Calculated properties

CdAl4As4Se in R3m by r2SCAN shifted to the HSE06 gap → calculated onset above band gap 0.24 eV, onset of direct absorption at 10 per μm 3.36 eV, direct absorption at 589 nm 0.00 per μm, efficiency of an ideal solar cell 0.5 μm thick by direct absorption 11.9 %
LaAgTe2 in P2/m by r2SCAN+rVV10 shifted to the HSE06 gap → calculated onset above band gap 0.45 eV, onset of direct absorption at 10 per μm 2.40 eV, direct absorption at 589 nm 3.6 per μm, efficiency of an ideal solar cell 0.5 μm thick by direct absorption 17.9 %
thallium cadmium vanadium chloride TlCdVCl<sub>6</sub> in C2/c by r2SCAN+U+rVV10 shifted to the HSE06 gap → calculated onset above band gap 0.06 eV, onset of direct absorption at 10 per μm 4.23 eV, direct absorption at 589 nm 0.00 per μm, efficiency of an ideal solar cell 0.5 μm thick by direct absorption 7.3 %
WSeS in P-3m1 by r2SCAN+rVV10 shifted to the HSE06 gap → calculated onset above band gap 0.78 eV, onset of direct absorption at 10 per μm 2.31 eV, direct absorption at 589 nm 6.6 per μm, efficiency of an ideal solar cell 0.5 μm thick by direct absorption 13.2 %